Computed values

Ba3Al2N4 in #52 / r2SCAN / unit cell volume (36 atoms) 637.2 Å³ / volume per atom 17.70 Å³
Ag2MgTiS4 in I-4 / r2SCAN / volume of the conventional unit cell (Z = 2) 363.2 Å³
rutile magnesium fluoride / LDA / cell volume V (Z = 2) 63.93 Å³
Rb2IrO2F4 in #12 / HSE06 / unit cell volume 311.3 Å³ / number of formula units Z 2
WC-type niobium mononitride in #187 / PET-MAD-S 1.6 (machine-learned potential) / unit-cell volume 21.92 Å³ / number of atoms in the cell 2
BC35N2 in #8 / r²SCAN+rVV10 / unit-cell volume 1339 Å³ / number of atoms in the cell 152
TlCuHgSe2 in #119 / r²SCAN+rVV10 / volume of the unit cell (10 atoms) 237.1 Å³
Al3GaC2O2 in Fmm2 / r²SCAN+SOC / conventional cell volume (32 atoms) 365.3 Å³
LaNiSi in I41md / PBE / volume of the conventional unit cell 246.1 Å³ / number of formula units Z 4
NbRhCo4 in #216 / r²SCAN+rVV10 / unit cell volume 294.4 Å³ / number of atoms in the cell 24
ilmenite-type zinc metatitanate in #148 / r2SCAN / cell volume (hexagonal axes) 309.0 Å³ / number of formula units Z 6 / volume per atom 10.30 Å³
Cs2SnCl4Br2 in #12 / PBEsol / unit cell volume (Z = 2) 586.4 Å³ / volume per atom 32.58 Å³
Bi3GaS6 in #36 / r²SCAN+rVV10 / unit cell volume (Z = 4) 976.4 Å³
spinel ZnIn2O4 in Fd-3m / LDA / volume of the conventional unit cell 683.0 Å³ / number of atoms in the cell 56 / volume per atom 12.20 Å³
B2NAs in #160 / PET-MAD-S 1.6 (machine-learned potential) / unit cell volume (hexagonal axes) 117.5 Å³ / number of formula units Z 3
TlInGaBr3 in #11 / r²SCAN+rVV10 / conventional cell volume 375.5 Å³ / number of formula units Z 2 / volume per atom 31.29 Å³